First-principles data

crystal, space group, functional, C44 [GPa], Poisson's ratio νH in the Hill approximation, longitudinal wave speed cL in a polycrystal [km/s], S-wave velocity of the polycrystalline material [km/s], θD from the mean sound velocity [K]
V2MoSi2, P4/mbm, MACE-MPA-0 (machine-learned potential), 139.4, 0.272, 7.685, 4.303, 601.2